Computed values

According to r2SCAN, CrPt₄Cu₃ (I4/mmm) has a modulus of rigidity of 74.5 GPa, a tensile modulus of 200 GPa, a Poisson's ratio (μ) of 0.34, a density of 15.5 g cm⁻³, a bulk modulus B of 209 GPa and an A^U of 0.88.
At the r2SCAN level, YAuZn11 (C2/m) shows a modulus of rigidity of 52.8 GPa, a tensile modulus of 135 GPa, a Poisson's ratio (μ) of 0.27, a density of 8.28 g cm⁻³, a bulk modulus B of 99.3 GPa and an A^U of 0.23.
At the r2SCAN level, YbZnSn (P63mc) shows a modulus of rigidity of 42.8 GPa, a tensile modulus of 103 GPa, a Poisson's ratio (μ) of 0.21, a density of 8.69 g cm⁻³, a bulk modulus B of 57.4 GPa and an A^U of 0.35.
According to r2SCAN, V₂MnB₂ (P4/mbm) has a modulus of rigidity of 232 GPa and a tensile modulus of 552 GPa.
According to r2SCAN, MnHf₃Se₆ (R3̄) has a modulus of rigidity of 36.9 GPa, a tensile modulus of 90.4 GPa, a Poisson's ratio (μ) of 0.22, a density of 7.71 g cm⁻³, a bulk modulus B of 53.2 GPa and an A^U of 0.41.
According to r2SCAN, Sc₈CoAu₂ (C2/m) has a modulus of rigidity of 40.3 GPa, a tensile modulus of 103 GPa, a Poisson's ratio (μ) of 0.28, a density of 5.87 g cm⁻³, a bulk modulus B of 76.2 GPa and an A^U of 0.39.
According to r2SCAN, Sc₆Rh₇Ga₁₆ (Fm3̄m) has a modulus of rigidity of 44.8 GPa, a tensile modulus of 121 GPa, a Poisson's ratio (μ) of 0.35, a density of 7.48 g cm⁻³, a bulk modulus B of 130 GPa and an A^U of 1.2.
At the r2SCAN level, CaNiZn (P6̄2m) shows a modulus of rigidity of 29 GPa and a tensile modulus of 76 GPa.